Calculated properties

crystal  symmetry  system  theory  result
Ca2Ag12Ga5  R-3m, No. 166  -  r2SCAN  electrons per atom (filled shells, Ag 4d) 9.8; band centre from the Fermi level (filled shells, Ag 4d) -5.11 eV; electrons per atom (filled shells, Ga 4s) 1.3; band centre from the Fermi level (filled shells, Ga 4s) -6.53 eV; electrons per atom (filled shells, Ga 4p) 2.6; band centre from the Fermi level (filled shells, Ga 4p) -3.40 eV
AgBS2  C2/c, No. 15  -  r2SCAN+rVV10  electron mass (at 23° from a) 0.59 m_e; electron mass (at 23° from the normal to the ab plane) 0.75 m_e; electron mass (along b) 0.76 m_e
ordered Ga0.25Al0.75N  Pm, No. 6  Fe_Ga  r2SCAN with HSE06 band edges  unpaired electrons (charge +2) 3; unpaired electrons (charge +1) 4; unpaired electrons (charge 0) 5; unpaired electrons (charge -1) 4
LaZr2Ir2  I4/mmm, No. 139  at 2 GPa  HSE06  volume 22.3 Å³/atom